r2SCAN + spin-orbit coupling gives CdHg4TeSe4 (space group #119) (remark: The undoped crystal's own electrons and holes change the coefficient by 10 μV/K or more up to 10¹⁹ per cm³ at 300 K, up to 10²⁰ at 600 K and up to 10²⁰ at 900 K, and the second set's often at heavier doping and lower temperature too. Those values, of which some even have their sign reversed, hang on the gap, and on giving electrons and holes the same relaxation time. r2SCAN can close a real gap) an intrinsic Seebeck coefficient along the a axis at room temperature of -65 uV/K, an intrinsic Seebeck coefficient along the a axis at 600 K of -49 uV/K, an intrinsic Seebeck coefficient along the a axis at 900 K of -40 uV/K, a c-axis Seebeck coefficient α_c (undoped, T = 300 K) of -83 uV/K, a c-axis Seebeck coefficient α_c (undoped, T = 600 K) of -118 uV/K and a c-axis Seebeck coefficient α_c (undoped, T = 900 K) of -124 uV/K.
r2SCAN+rVV10 predicts that InTe (space group #160) (at 600 K) has a phonon frequency below which 50% of the heat is carried for a grain size of 100 nm of 35 cm^-1 and a phonon frequency below which 90% of the heat is carried for a grain size of 100 nm of 62 cm^-1.
r²SCAN predicts that AgKF4 (space group #140) has a splitting of the top two valence bands of 0.02 eV.
r²SCAN predicts that Zr4Hf4CN (space group #12) has a longitudinal wave velocity of the polycrystalline aggregate of 4.500 km s⁻¹, an isotropic aggregate V_S of 2.324 km s⁻¹ and a Debye characteristic temperature from elastic data of 291.0 K.
r²SCAN gives Au3Cu2Ba (space group #191) a main component V_zz of the EFG tensor at Ba of 12.7 ×10²¹ V/m², a barium electric field gradient (EFG) asymmetry parameter of 0.00, a magnitude of e²qQ/h at the Ba site of 72.7 MHz, a highest nuclear quadrupole resonance frequency of barium of 36.3 MHz, a main component V_zz of the EFG tensor at Cu of -2.53 ×10²¹ V/m² and a copper electric field gradient (EFG) asymmetry parameter of 0.00.
r²SCAN gives FeCaTe2 (space group #166) an atomic volume of 27.4 A^3/atom.
r²SCAN gives InPt3Sr2Ge4 (space group #115) a formation energy of -0.74 eV per atom.
HSE gives Ti6Ge2Pt (space group P-62m) a DOS near E_F (about ±0.4 eV) of 0.649 states/eV per atom.
r2SCAN with HSE06 band edges predicts that As incorporated on the Te sublattice in Ba3Te2O9 (space group #194) (remark: further charges may be stable) has a luminescence band width at room temperature for capture of an electron by the defect with charge 0 of 0.69 eV.
r2SCAN+rVV10 with HSE06 band edges predicts that Li on Mg's site in MgHgTe2 (space group I-42d) (in the growth that favours it most) has a defect formation energy with E_F halfway between the VBM and CBM of 0.25 eV.
GGA-PBEsol predicts that Cu2K2Si3C (space group #107) has a calculated E_g of 0.16 eV.
r2SCAN+DMFT at 600 K with a fixed double counting, paramagnetic predicts that MgTi2Ir3 (space group P4/mmm) has a PM-state E_gap (DMFT) of 0.0 eV, a mass enhancement m*/m from DFT+DMFT of 1.10, a γ_DMFT per f.u. of 7.1 mJ/(mol K²), a largest single-axis instantaneous local moment from dynamical mean-field theory of 1.53 μB and a largest long-lived local moment along one axis in paramagnetic DMFT of 0.10 μB.